Simulation summary

| Formula | Symmetry | System | Functional | Remark | Result |
|---|---|---|---|---|---|
| AuBa₃ | Pnma | - | r2SCAN meta-GGA | - | average Bader volume per Ba atom 47.4 Å3; average Bader volume per Au atom 51.5 Å3 |
| ordered Mg₀.₂₅Zn₀.₂₅Hg₀.₅Te | I4̄2m | - | optB88-vdW | - | Debye temperature derived from elastic moduli 149.8 K |
| Y2ScPd | P4/mmm | - | r2SCAN meta-GGA | - | ε′(633 nm) -5.1; Im(ε) at 633 nm 13 |
| IrNi₂Sr | Pmmn | - | r2SCAN meta-GGA | - | resistivity × MFP, worst axis 301 ×10⁻¹⁶ Ω m² |
| SnSr₃S₄ | R3m | - | r2SCAN+rVV10 | - | rigidity modulus 26 GPa; Young's modulus E 65 GPa |
| Na4Pt3TiO8 | C2/m | Na vacancy, site 4f at 0.25 0.25 0.5, in the growth that favours it most | r2SCAN with HSE06 band edges | further charges may be stable | formation energy in the 0 charge state with the Fermi level at the valence band maximum 0.94 eV; formation energy in the -1 charge state with the Fermi level at the valence band maximum 1.49 eV |
| SnRh₃Sc₄ | Amm2 | - | r2SCAN meta-GGA | - | magnetic moment per atom 0.00 μB per atom |
| Al₈Cr₄Tm | I4/mmm | - | r2SCAN meta-GGA | - | per-atom electron population of the occupied Tm(5d) states 2.2; occupied Tm 5d band center relative to the Fermi level -2.50 eV; per-atom electron population of the occupied Cr(3d) states 5.1; occupied Cr 3d band center relative to the Fermi level -2.47 eV; per-atom electron population of the occupied Al(3p) states 2.2; occupied Al 3p band center relative to the Fermi level -3.69 eV |
| MnAg2 | C2/m | - | optPBE-vdW | - | calculated band gap Eg 0.00 eV |
| NiCu₂SiO₅ | C2/m | - | r2SCAN+U | - | 1D u_rms(Cu) at 298 K 0.085 Å; 1D u_rms(Ni) at 298 K 0.075 Å; 1D u_rms(Si) at 298 K 0.067 Å; 1D u_rms(O) at 298 K 0.081 Å |
| ZnAuMg | I4mm | - | r2SCAN meta-GGA | - | formation energy from the elements -0.37 eV/atom |
| ZnPtTaLi | F4̄3m | - | N12 | - | reciprocal of the direction-averaged inverse hole effective mass 0.358 m_e; GH 83.51 GPa; polycrystalline Young's modulus (Hill) 215.0 GPa; C11 223.1 GPa; C12 141.1 GPa |
| AlLaN₂ | Pna2₁ | - | r2SCAN meta-GGA | - | electronic dielectric permittivity εel (r2SCAN meta-GGA) 6.32 |
| Li2Zr3N4 | P-3m1 | - | r2SCAN meta-GGA | - | formation energy from the elements -1.44 eV/atom |
| ordered Ba₀.₅Sr₀.₅O | P6̄m2 | uniaxially strained by +2% along [112̄0] | GW (G0W0@PBE) | - | calculated direct gap Eg,dir 4.180 eV |
| ScY₂As₂ | P4/mbm | - | r2SCAN meta-GGA | - | ε′(633 nm) 8.5; Im(ε) at 633 nm 13 |